[DFT (r2SCAN)] Co2PdGe2 (P4/mbm): volume of the unit cell = 127.4 Å³, number of formula units Z = 2
[DFT (r2SCAN)] Al1 Ni3 Pd2 (C2/m): volume of the unit cell (Z = 2) = 149.2 Å³, volume per atom = 12.43 Å³
[hybrid DFT (HSE06)] monazite-type SrSeO₄: volume of the unit cell (Z = 4) = 355.7 Å³, volume per atom = 14.82 Å³
[AM05] half-Heusler TiRuSb (F-43m): volume of the unit cell (12 atoms) = 228.6 Å³